compound, space group, system, functional, result, lab value
AlMnPt2, No. 123, -, r²SCAN, E_hull 20 meV atom⁻¹; E_coh 5.46 eV per atom; D(E_F) 0.18 per eV per atom; unenhanced Sommerfeld coefficient γ 1.72 mJ/(mol K²); volumetric mass density 13.52 g cm⁻³; formation energy with SOC -0.890 eV per atom, -
AgTbBaS3, No. 12, -, r²SCAN+rVV10, C_V at 50 K 55.8 J/(mol K); C_V at 100 K 100.2 J/(mol K); C_V at 200 K 132.6 J/(mol K); C_V at 298 K 141.6 J/(mol K); C_V at 600 K 147.6 J/(mol K); C_V at 1000 K 148.8 J/(mol K), -
OsPr2NaO6, No. 14, -, r²SCAN, C_V at 50 K 37 J/(mol K); C_V at 100 K 89 J/(mol K); C_V at 200 K 163 J/(mol K); C_V at 298 K 199 J/(mol K); C_V at 600 K 234 J/(mol K); C_V at 1000 K 244 J/(mol K), -
PdNb2Ta8, No. 12, -, r²SCAN, E_hull 12 meV atom⁻¹; E_coh 7.40 eV per atom; D(E_F) 0.84 per eV per atom; unenhanced Sommerfeld coefficient γ 21.9 mJ/(mol K²); volumetric mass density 14.84 g cm⁻³; formation energy with SOC -0.074 eV per atom, -
Al3CuZr3Si2, No. 189, -, r²SCAN, E_hull 30 meV atom⁻¹; E_coh 5.24 eV per atom; D(E_F) 0.23 per eV per atom; unenhanced Sommerfeld coefficient γ 4.77 mJ/(mol K²); volumetric mass density 5.28 g cm⁻³, -
SnYLa2O, No. 123, -, r²SCAN, E_hull 107 meV atom⁻¹; E_coh 5.25 eV per atom; D(E_F) 0.75 per eV per atom; unenhanced Sommerfeld coefficient γ 8.80 mJ/(mol K²); volumetric mass density 6.74 g cm⁻³; formation energy with SOC -1.637 eV per atom, -
CuNiCo2, No. 119, "(100) surface plane, 3.5 Å slab", PBEsol+DMFT, electronic specific-heat coefficient γ 124.32 mJ/(mol K²), -
Hf6Co7Al16, Fm-3m, -, r²SCAN, vibrational entropy at 50 K 52 J/(mol K); vibrational entropy at 100 K 197 J/(mol K); vibrational entropy at 200 K 508 J/(mol K); vibrational entropy at 298 K 748 J/(mol K); vibrational entropy at 600 K 1221 J/(mol K); vibrational entropy at 1000 K 1583 J/(mol K), -
Zn3Co4Nb2, No. 12, -, r²SCAN, E_hull 55 meV atom⁻¹; E_coh 4.14 eV per atom; D(E_F) 0.33 per eV per atom; unenhanced Sommerfeld coefficient γ 6.93 mJ/(mol K²); volumetric mass density 8.64 g cm⁻³, -
Sc2CoIn, P4/mmm, "(110) surface, 6.7 Å film", PBEsol+DMFT, electronic specific-heat coefficient γ 14.660 mJ/(mol K²), -
RhNiZn2, Fm-3m, -, PBEsol+DMFT, electronic specific-heat coefficient γ 4.624 mJ/(mol K²), -
MoCoAs2, No. 194, "(10-10) surface plane, 5.9 Å slab", PBEsol+DMFT, electronic specific-heat coefficient γ 16.972 mJ/(mol K²), -
Ni9Se8, No. 225, -, r²SCAN, E_hull 22 meV atom⁻¹; E_coh 3.96 eV per atom; D(E_F) 0.69 per eV per atom; unenhanced Sommerfeld coefficient γ 27.7 mJ/(mol K²); volumetric mass density 6.68 g cm⁻³, -
Zr2CrK2S6, No. 12, -, r²SCAN, E_hull 19 meV atom⁻¹; E_coh 4.74 eV per atom; D(E_F) 0.34 per eV per atom; unenhanced Sommerfeld coefficient γ 8.7 mJ/(mol K²); volumetric mass density 3.22 g cm⁻³, -
δ-ZnAu2C4N4, -, -, r²SCAN, C_V at 50 K 67 J/(mol K); C_V at 100 K 116 J/(mol K); C_V at 200 K 176 J/(mol K); C_V at 298 K 205 J/(mol K); C_V at 600 K 235 J/(mol K); C_V at 1000 K 252 J/(mol K), -
Sn2Ti2NbS10, No. 12, "sheet, 2-layer slab", PBEsol+DMFT, electronic specific-heat coefficient γ 6.95 mJ/(mol K²), -
CuAu2Mo, No. 123, -, PBEsol+DMFT, electronic specific-heat coefficient γ 6.760 mJ/(mol K²), -
PdRh4Ru2, No. 166, -, r²SCAN, E_hull 28 meV atom⁻¹; E_coh 5.47 eV per atom; D(E_F) 1.00 per eV per atom; unenhanced Sommerfeld coefficient γ 16.45 mJ/(mol K²); volumetric mass density 12.36 g cm⁻³, -
LiPu2Cl6, P21/c, -, r²SCAN+rVV10, E_hull 13 meV atom⁻¹; E_coh 4.29 eV per atom; D(E_F) 0.96 per eV per atom; unenhanced Sommerfeld coefficient γ 20.25 mJ/(mol K²); volumetric mass density 5.70 g cm⁻³; formation energy with SOC -2.356 eV per atom, -
Al2SrSb2, No. 166, -, GGA-PBEsol, lowest optical phonon frequency at Γ (imaginary shown as negative) 64.68 cm⁻¹; mean linear expansion coefficient α at 300 K 9.366 10⁻⁶/K; Grüneisen coefficient at a temperature of 300 K 0.981; heat capacity C_p at 300 K 118.20 J/(mol K); entropy at 298.15 K 184.20 J/(mol K), -
Ir6CrMo, No. 123, -, r²SCAN, E_hull 9 meV atom⁻¹; E_coh 6.78 eV per atom; D(E_F) 0.59 per eV per atom; unenhanced Sommerfeld coefficient γ 11.04 mJ/(mol K²); volumetric mass density 19.09 g cm⁻³; formation energy with SOC -0.294 eV per atom, -
B19 PtMo, -, -, PBEsol+DMFT, electronic specific-heat coefficient γ 4.198 mJ/(mol K²), -
Nb3Hf, No. 63, -, r²SCAN, E_hull 57 meV atom⁻¹; E_coh 6.36 eV per atom; D(E_F) 1.20 per eV per atom; unenhanced Sommerfeld coefficient γ 11.36 mJ/(mol K²); volumetric mass density 9.98 g cm⁻³; formation energy with SOC 0.054 eV per atom, -
Co8Ru4W2MoNb, No. 107, pressurized to 5 GPa, PBEsol+DMFT, electronic specific-heat coefficient γ 35.82 mJ/(mol K²), -
CdI2, No. 166, -, r²SCAN+rVV10, vibrational entropy at 50 K 37.8 J/(mol K); vibrational entropy at 100 K 78.6 J/(mol K); vibrational entropy at 200 K 126.9 J/(mol K); vibrational entropy at 298 K 156.3 J/(mol K); vibrational entropy at 600 K 208.2 J/(mol K); vibrational entropy at 1000 K 246.3 J/(mol K), "CdI2 (CdI2 type, P-3m1): standard entropy 38.5 cal/(mol K) (298 K)"
VSe2, No. 187, "sheet, 1-layer", PBEsol+DMFT, electronic specific-heat coefficient γ 15.282 mJ/(mol K²), -
ZrCuKTe2Se, No. 63, -, r²SCAN+rVV10, E_hull 5 meV atom⁻¹; E_coh 4.19 eV per atom; D(E_F) 0.02 per eV per atom; unenhanced Sommerfeld coefficient γ 0.30 mJ/(mol K²); volumetric mass density 5.47 g cm⁻³; formation energy with SOC -1.061 eV per atom, -
SrRh6Ga12, R-3m, -, r²SCAN, E_hull 45 meV atom⁻¹; E_coh 4.19 eV per atom; D(E_F) 0.26 per eV per atom; unenhanced Sommerfeld coefficient γ 11.6 mJ/(mol K²); volumetric mass density 8.01 g cm⁻³, -
Ti2VGe2Si4, C222, -, PBEsol+DMFT, electronic specific-heat coefficient γ 8.352 mJ/(mol K²), -
Co2TbSi2, No. 139, -, PBEsol+DMFT, electronic specific-heat coefficient γ 8.385 mJ/(mol K²), -
Ga2Cu2Zr, No. 139, -, r²SCAN, E_hull 45 meV atom⁻¹; E_coh 4.19 eV per atom; D(E_F) 0.37 per eV per atom; unenhanced Sommerfeld coefficient γ 4.30 mJ/(mol K²); volumetric mass density 7.73 g cm⁻³, -
AlGaMn4, -, "(100) film, ~8 Å thick ({110} of the parent tetragonal lattice)", PBEsol+DMFT, electronic specific-heat coefficient γ 13.812 mJ/(mol K²), -